monoclinic Mg₂Sr₅Ba₅ (space group C2/m, monoclinic) / DFT (r2SCAN) / total magnetic moment per formula unit: 0.00 μB
hexagonal PdBaO₃ (space group P6₃/mmc, hexagonal) / r2SCAN+rVV10 / total magnetic moment per formula unit: 0.00 μB
hexagonal Al₂SrO₄ (space group P6₃22, hexagonal) / DFT-PBE / total magnetic moment per formula unit: 0.00 μB
tetragonal In₂Au₃PtDy₂ (space group P4̄m2, tetragonal) / DFT-PBE (remark: 4f moments left out) / total magnetic moment per formula unit: 0.00 μB
tetragonal InSe (space group I4/mcm, tetragonal) / r2SCAN+rVV10 / total magnetic moment per formula unit: 0.00 μB
RuMnO4 (space group Cmmm) / DFT-PBEsol (remark: doubtful) / total magnetic moment per formula unit: 1.47 μB
triclinic Ag₂CeBaBr₈ (space group P1̄, triclinic) / r2SCAN+rVV10 / total magnetic moment per formula unit: 0.00 μB
BeP2N4 (space group I-4) / hybrid DFT (HSE06) / total magnetic moment per formula unit: 0.00 μB